Calculated properties

According to r2SCAN+rVV10, monoclinic C<sub>18</sub>H<sub>22</sub>Cl<sub>4</sub>N<sub>10</sub>O<sub>3</sub>Re<sub>2</sub> in C2/m has a Cl quadrupolar coupling magnitude of 30.1 MHz and a maximum chlorine nuclear quadrupole resonance (NQR) frequency of 15.1 MHz.
At the DFT-r2SCAN level, interstitial helium (He<sub>i</sub>) in monoclinic Ta<sub>6</sub>C<sub>5</sub> in C2/m (remark: in a cell of 22 atoms) shows an interstitial helium binding energy of -3.87 eV and a ΔV<sub>rel</sub>(He_i) of 5.7 Å³.